Computed values

Calculations on Al3AsSb2 (space group P3m1) with GGA-PBEsol yield a volume of the conventional unit cell (12 atoms) of 323.8 Å³ and a volume per atom of 26.99 Å³.